DFT results

crystal; space group; theory; result
Ba6Rh2Ag intermetallic; P-31m; r2SCAN meta-GGA; "Ba–Rh nearest-neighbor distance 3.06 angstrom; Ba–Ag nearest-neighbor distance 3.46 angstrom"
monoclinic calcium carbide-III; -; r2SCAN meta-GGA; "NN C–C separation 1.25 angstrom; Ca–C nearest-neighbor distance 2.56 angstrom"
Ti2PtCu intermetallic; I4/mmm; r2SCAN meta-GGA; "Ti–Cu nearest-neighbor distance 2.75 angstrom; Ti–Pt nearest-neighbor distance 2.75 angstrom"
La6RhIr2Pt intermetallic; R3; r2SCAN meta-GGA; "La–Rh nearest-neighbor distance 2.89 angstrom; La–Ir nearest-neighbor distance 2.91 angstrom; La–Pt nearest-neighbor distance 2.97 angstrom"